When PtMgLa2O6 (space group R-3) (at T = 300 K) is calculated with r2SCAN, the lattice thermal conductivity (κ_l) along [100] is 1.7 W/m·K, the lattice thermal conductivity along the b axis is 1.7 W/m·K and the c-axis lattice thermal conductivity is 1.9 W/m·K.